At the MS-B86bl level, RaAg₂SiS₄ (I222, No. 23) shows a conventional cell volume of 404.4 Å³, a number of atoms in the cell of 16 and a volume per atom of 25.28 Å³.
According to DFT-PBE, TiS (Pm-3m) has a conventional cell volume (Z = 1) of 28.46 Å³ and a volume per atom of 14.23 Å³.
According to DFT-PBEsol, Y₂In₂AlN₅ (R3̄m, No. 166) has a conventional cell volume (hexagonal axes, Z = 3) of 372.1 Å³.
According to DFT-PBE, HgNiMn₂O₆ (R3̄, No. 148) has a conventional cell volume (hexagonal axes) of 650.4 Å³ and a number of atoms in the cell of 60.